Calculated properties

## In5NAs3Sb [R3m], pressure: 1 GPa
r²SCAN results
min. optical phonon freq. at Γ (imag. as negative): 27.25 cm-1

## ZnCd4S4Se [R3m]
r²SCAN results
min. optical phonon freq. at Γ (imag. as negative): 28.59 cm-1
Tr(κL)/3 at 300 K: 9.678 W/m-K
300 K lattice thermal conductivity (LTC) transverse to the c axis: 10.50 W/m-K
direction-averaged lattice contribution to the thermal conductivity at 300 K with every element isotopically pure: 10.06 W/m-K

## Hf4TiS6Se4 [P3m1]
r2SCAN+D3(BJ) results
min. optical phonon freq. at Γ (imag. as negative): 12.95 cm-1

## RhAgS2 [R3m]
GGA-PBEsol results
min. optical phonon freq. at Γ (imag. as negative): 27.74 cm-1

## SnRh3 [I4/mmm], under biaxial strain of -3% in the (100) plane
r²SCAN results
min. optical phonon freq. at Γ (imag. as negative): 138.1 cm-1

## BaRhAl6 [P4/mmm]
PET-OMAD-S (machine-learned potential) results
min. optical phonon freq. at Γ (imag. as negative): 84.37 cm-1

## Cu2AuAsTe4 [I-42m], lattice parameters set to AgCu2AsTe4 values
PET-OMat-S (machine-learned potential) results
min. optical phonon freq. at Γ (imag. as negative): 38.04 cm-1

## WFePb2O6 [Fm-3m]
PET-OMat-S (machine-learned potential) results
min. optical phonon freq. at Γ (imag. as negative): -139.1 cm-1

## Al2Co3Mo3 [R32]
r²SCAN results
min. optical phonon freq. at Γ (imag. as negative): 82.52 cm-1

## InLaSe3 [P2_1/m]
PET-OMAD-S (machine-learned potential) results
min. optical phonon freq. at Γ (imag. as negative): 34.99 cm-1

## fluorite-type iron disilicide
HSEsol results
min. optical phonon freq. at Γ (imag. as negative): 286.9 cm-1

## AlIn2ScN4 [P2/m]
MACE-MPA-0 (machine-learned potential) results
min. optical phonon freq. at Γ (imag. as negative): 103.3 cm-1

## Sr3SSe2 [P-3m1]
GGA-PBEsol results
min. optical phonon freq. at Γ (imag. as negative): 80.16 cm-1
average high-frequency dielectric constant: 5.223
isotropically averaged refractive index n(λ → ∞): 2.285
birefringence Δn (ne − no): -0.003

## HgZn2SSe2 [Imm2]
GGA-PBEsol results
min. optical phonon freq. at Γ (imag. as negative): 31.85 cm-1
Tr(κL)/3 at 300 K: 2.822 W/m-K
direction-averaged lattice contribution to the thermal conductivity at 300 K with every element isotopically pure: 2.871 W/m-K

## CdNiBa2 [R3m]
r²SCAN results
min. optical phonon freq. at Γ (imag. as negative): 42.24 cm-1

## TaCo2 [Fd-3m]
GGA-PBEsol results
min. optical phonon freq. at Γ (imag. as negative): -66.57 cm-1

## NiAs-type titanium monosulphide, under biaxial strain of -2.4% in the (10-10) plane
r²SCAN results
min. optical phonon freq. at Γ (imag. as negative): 250.8 cm-1

## CuSr2 [Pnnm]
HISS results
min. optical phonon freq. at Γ (imag. as negative): 38.25 cm-1

## Bi2STeCl2 [P3m1], ε_[0001] = +1%, uniaxial
DFT-LDA results
min. optical phonon freq. at Γ (imag. as negative): 23.81 cm-1

## NiNbHfSi3 [Amm2]
GGA-PBEsol results
min. optical phonon freq. at Γ (imag. as negative): 126.8 cm-1

## BiP3 [R3]
GGA-PBEsol results
min. optical phonon freq. at Γ (imag. as negative): 106.6 cm-1
Tr(κL)/3 at 300 K: 4.700 W/m-K
300 K lattice thermal conductivity (LTC) transverse to the c axis: 4.299 W/m-K
lattice thermal conductivity in the c direction at 300 K: 5.502 W/m-K
direction-averaged lattice contribution to the thermal conductivity at 300 K with every element isotopically pure: 4.700 W/m-K

## PdRbCsH4 [Pmmm]
LC-ωPBE results
min. optical phonon freq. at Γ (imag. as negative): 49.21 cm-1

## GaAgTi [P6_3/mmc]
GGA-PBEsol results
min. optical phonon freq. at Γ (imag. as negative): 68.62 cm-1

## AgGa3 [P4/mmm]
GGA-PBEsol results
min. optical phonon freq. at Γ (imag. as negative): 52.83 cm-1